| Compound | Space group | System | Functional | Remark | Result | experimental value |
|---|---|---|---|---|---|---|
| rhombohedral BaBiO3 | - | - | r2SCAN meta-GGA | - | ΔE_hull 0.0 meV atom⁻¹; atomization energy per atom 4.56 eV/atom; density 7.90 g/cm³; ΔHf (incl. SOC) -1.896 eV/atom | BaBiO3 (orthorhombic): density = 7.88 g/cm³ |
| orthorhombic RuB2 | - | (100) in-plane biaxial strain of -0.5% | HSE06 hybrid DFT | - | lowest optical-branch frequency at the BZ center (negative for an imaginary mode) 150.5 cm^-1 | - |
| alpha-NdB3O6 | - | native O interstitial (O(i)), at the chemical potential limit most favorable to the defect | r²SCAN with HSE06 band edges | further charges may be stable | formation energy at the VBM for charge state 0 2.80 eV; formation energy at the VBM for charge state -1 4.79 eV; formation energy at the VBM for charge state -2 6.98 eV | - |
| ordered In0.25Ga0.75As | P-43m | - | r²SCAN+rVV10 | - | αV/3 at 1000 K 6.7 ppm/°C; αV/3 at 1300 K 6.8 ppm/°C | - |